Task: estimate the r²SCAN+rVV10 result for Ba2LaTe3 in P-3m1.
Answer: field gradient Vzz (Ba) -1.57 ×10²¹ V/m², field gradient's asymmetry (Ba) 0.00, quadrupole coupling size (Ba) 8.94 MHz, highest NQR line (Ba) 4.47 MHz, field gradient Vzz (La) 1.05 ×10²¹ V/m² and field gradient's asymmetry (La) 0.00

Q: What does DFT-r2SCAN give for Ag3IrCl6F2 in C2/m?
A: The field gradient Vzz (F) is -11.0 ×10²¹ V/m² and the field gradient's asymmetry (F) is 0.53.

Q: What does DFT-r2SCAN give for RbBaScSi3O9 in P2_1/c?
A: The field gradient Vzz (Rb) is 4.91 ×10²¹ V/m², the field gradient's asymmetry (Rb) is 0.51, the quadrupole coupling size (Rb) is 15.9 MHz, the highest NQR line (Rb) is 8.26 MHz, the field gradient Vzz (Ba) is 17.5 ×10²¹ V/m² and the field gradient's asymmetry (Ba) is 0.39.

Task: estimate the DFT-r2SCAN result for spinel CuFeCr4S8.
Answer: field gradient Vzz (Cu) 0.00 ×10²¹ V/m², field gradient Vzz (Fe) 0.00 ×10²¹ V/m², field gradient Vzz (Cr) -0.56 ×10²¹ V/m², field gradient's asymmetry (Cr) 0.00, quadrupole coupling size (Cr) 2.03 MHz and highest NQR line (Cr) 1.02 MHz

Task: estimate the r²SCAN+rVV10 result for barium ditelluride in I4/mcm.
Answer: field gradient Vzz (Ba) -0.45 ×10²¹ V/m², field gradient's asymmetry (Ba) 0.00, quadrupole coupling size (Ba) 2.58 MHz, highest NQR line (Ba) 1.29 MHz, field gradient Vzz (Te) 77.1 ×10²¹ V/m² and field gradient's asymmetry (Te) 0.06

Q: What does DFT-r2SCAN give for La2Pt3InGa4 in P-4m2?
A: The field gradient Vzz (La) is 7.02 ×10²¹ V/m², the field gradient's asymmetry (La) is 0.32, the quadrupole coupling size (La) is 35.0 MHz, the highest NQR line (La) is 7.41 MHz, the field gradient Vzz (In) is -8.70 ×10²¹ V/m² and the field gradient's asymmetry (In) is 0.00.

Q: What does DFT-r2SCAN give for RaMgSi in P4/nmm?
A: The field gradient Vzz (Si) is 0.89 ×10²¹ V/m² and the field gradient's asymmetry (Si) is 0.00.

Q: What does DFT-r2SCAN give for CoIn2 in P4/mmm?
A: The field gradient Vzz (Co) is 1.60 ×10²¹ V/m², the field gradient's asymmetry (Co) is 0.00, the quadrupole coupling size (Co) is 16.2 MHz, the highest NQR line (Co) is 3.48 MHz, the field gradient Vzz (In) is 22.4 ×10²¹ V/m² and the field gradient's asymmetry (In) is 0.60.

Q: What does DFT-r2SCAN give for V4Au2CN in P-3m1?
A: The field gradient Vzz (N) is -0.25 ×10²¹ V/m², the field gradient's asymmetry (N) is 0.00, the quadrupole coupling size (N) is 0.125 MHz and the highest NQR line (N) is 0.094 MHz.

Task: estimate the DFT-r2SCAN result for NiRhZnGe in I-4m2.
Answer: field gradient Vzz (Ni) 2.05 ×10²¹ V/m², field gradient's asymmetry (Ni) 0.00, quadrupole coupling size (Ni) 8.02 MHz, highest NQR line (Ni) 4.01 MHz, field gradient Vzz (Rh) 3.63 ×10²¹ V/m² and field gradient's asymmetry (Rh) 0.00

Q: What does DFT-r2SCAN give for NdMn4Al8 in I4/mmm?
A: The field gradient Vzz (Mn) is -3.14 ×10²¹ V/m², the field gradient's asymmetry (Mn) is 0.56, the quadrupole coupling size (Mn) is 25.0 MHz and the highest NQR line (Mn) is 7.12 MHz.

Q: What does DFT-r2SCAN give for MgAu4Zn2 in I4/mmm?
A: The field gradient Vzz (Mg) is 1.39 ×10²¹ V/m², the field gradient's asymmetry (Mg) is 0.00, the quadrupole coupling size (Mg) is 6.67 MHz, the highest NQR line (Mg) is 2.00 MHz, the field gradient Vzz (Zn) is 0.79 ×10²¹ V/m² and the field gradient's asymmetry (Zn) is 0.35.